Simulation summary

* V5Cr4Zn [P4/mmm]: r²SCAN ΔE_hull 43 meV per atom, cohesion energy 3.85 eV atom⁻¹, N(E_F) 0.83 per eV per atom, γ_band 19.6 mJ/(mol K²), mass density 6.77 g/cm3
* Fe2IrO6 [P42/mnm]: r²SCAN+U ΔE_hull 25 meV per atom, N(E_F) 0.39 per eV per atom, γ_band 8.28 mJ/(mol K²), mass density 7.06 g/cm3, E_form (SOC) -1.294 eV atom⁻¹
* V5Co [Cmmm]: r²SCAN ΔE_hull 22 meV per atom, cohesion energy 4.77 eV atom⁻¹, N(E_F) 0.90 per eV per atom, γ_band 12.72 mJ/(mol K²), mass density 6.83 g/cm3
* Zr5Ga [P4/mmm]: r²SCAN ΔE_hull 115 meV per atom, cohesion energy 5.36 eV atom⁻¹, N(E_F) 1.13 per eV per atom, γ_band 16.02 mJ/(mol K²), mass density 6.65 g/cm3
* Ca2PdGe [P21/m]: r²SCAN ΔE_hull 54 meV per atom, cohesion energy 3.77 eV atom⁻¹, N(E_F) 0.25 per eV per atom, γ_band 2.36 mJ/(mol K²), mass density 4.32 g/cm3
* Y4RuGe8 [Pmm2]: r²SCAN ΔE_hull 72 meV per atom, cohesion energy 4.77 eV atom⁻¹, N(E_F) 0.50 per eV per atom, γ_band 15.2 mJ/(mol K²), mass density 6.38 g/cm3
* CaCu3Sn2 [C2/m]: r²SCAN ΔE_hull 70 meV per atom, cohesion energy 3.59 eV atom⁻¹, N(E_F) 0.35 per eV per atom, γ_band 4.98 mJ/(mol K²), mass density 6.48 g/cm3, E_form (SOC) -0.212 eV atom⁻¹
* Hf3Mn2Cu [P4/mmm]: r²SCAN ΔE_hull 111 meV per atom, cohesion energy 4.97 eV atom⁻¹, N(E_F) 0.90 per eV per atom, γ_band 12.78 mJ/(mol K²), mass density 11.17 g/cm3, E_form (SOC) -0.072 eV atom⁻¹
* Sr5PdAg2 [Pbam]: r²SCAN ΔE_hull 28 meV per atom, cohesion energy 2.65 eV atom⁻¹, N(E_F) 0.64 per eV per atom, γ_band 12.08 mJ/(mol K²), mass density 4.46 g/cm3
* MoCrIr2 [P4/mmm]: r²SCAN ΔE_hull 28 meV per atom, cohesion energy 6.11 eV atom⁻¹, N(E_F) 0.71 per eV per atom, γ_band 6.72 mJ/(mol K²), mass density 15.52 g/cm3, E_form (SOC) -0.265 eV atom⁻¹
* Ca2CuAu3Ga4 [P-4m2]: r²SCAN ΔE_hull 21 meV per atom, cohesion energy 3.51 eV atom⁻¹, N(E_F) 0.40 per eV per atom, γ_band 9.4 mJ/(mol K²), mass density 8.59 g/cm3, E_form (SOC) -0.563 eV atom⁻¹
* NiRuGa2 [Fm-3m]: r²SCAN ΔE_hull 59 meV per atom, cohesion energy 4.50 eV atom⁻¹, N(E_F) 0.44 per eV per atom, γ_band 4.16 mJ/(mol K²), mass density 9.73 g/cm3
* Sc3Ru4Sn [R-3m]: r²SCAN ΔE_hull 9 meV per atom, cohesion energy 5.61 eV atom⁻¹, N(E_F) 0.64 per eV per atom, γ_band 12.08 mJ/(mol K²), mass density 8.39 g/cm3, E_form (SOC) -0.544 eV atom⁻¹
* Zr3Ni2RhAl3 [P-62m]: r²SCAN ΔE_hull 24 meV per atom, cohesion energy 5.47 eV atom⁻¹, N(E_F) 0.57 per eV per atom, γ_band 12.15 mJ/(mol K²), mass density 6.48 g/cm3
* La5Ga2Al [I4/mcm]: r²SCAN ΔE_hull 25 meV per atom, cohesion energy 4.08 eV atom⁻¹, N(E_F) 1.00 per eV per atom, γ_band 18.96 mJ/(mol K²), mass density 5.86 g/cm3
* Ca3Zn8 [Immm]: r²SCAN ΔE_hull 30 meV per atom, cohesion energy 1.91 eV atom⁻¹, N(E_F) 0.51 per eV per atom, γ_band 13.2 mJ/(mol K²), mass density 4.79 g/cm3
* Ca2RhAg3 [R-3m]: r²SCAN ΔE_hull 28 meV per atom, cohesion energy 3.33 eV atom⁻¹, N(E_F) 0.36 per eV per atom, γ_band 5.10 mJ/(mol K²), mass density 6.86 g/cm3
* YCuC [C2/m]: r²SCAN ΔE_hull 72 meV per atom, cohesion energy 5.50 eV atom⁻¹, N(E_F) 0.40 per eV per atom, γ_band 2.82 mJ/(mol K²), mass density 5.95 g/cm3
* Ti2Au2In [P4/mbm]: r²SCAN ΔE_hull 41 meV per atom, cohesion energy 4.10 eV atom⁻¹, N(E_F) 0.38 per eV per atom, γ_band 4.45 mJ/(mol K²), mass density 10.94 g/cm3, E_form (SOC) -0.416 eV atom⁻¹
* Ti6RhPd5 [Immm]: r²SCAN ΔE_hull 27 meV per atom, cohesion energy 5.08 eV atom⁻¹, N(E_F) 0.79 per eV per atom, γ_band 22.3 mJ/(mol K²), mass density 8.33 g/cm3
* WPt3 [I4/mmm]: r²SCAN ΔE_hull 54 meV per atom, cohesion energy 6.50 eV atom⁻¹, N(E_F) 0.67 per eV per atom, γ_band 6.32 mJ/(mol K²), mass density 21.02 g/cm3, E_form (SOC) -0.224 eV atom⁻¹
* La3YRh8 [R3m]: r²SCAN ΔE_hull 14 meV per atom, cohesion energy 5.68 eV atom⁻¹, N(E_F) 0.42 per eV per atom, γ_band 11.8 mJ/(mol K²), mass density 9.99 g/cm3
* SrAu3Ge [I4mm]: r²SCAN ΔE_hull 19 meV per atom, cohesion energy 3.72 eV atom⁻¹, N(E_F) 0.39 per eV per atom, γ_band 4.65 mJ/(mol K²), mass density 11.2 g/cm3, E_form (SOC) -0.538 eV atom⁻¹
* La4NiSn3 [Pmm2]: r²SCAN ΔE_hull 135 meV per atom, cohesion energy 4.46 eV atom⁻¹, N(E_F) 0.76 per eV per atom, γ_band 14.40 mJ/(mol K²), mass density 6.65 g/cm3, E_form (SOC) -0.695 eV atom⁻¹